Crystal, Symmetry, Method, Mean atomic volume [Å³ per atom]
ZrU₃S₄Se₄, Pm, DFT-r2SCAN, 21.6
CuSeF, P1̄, DFT-r2SCAN, 16.1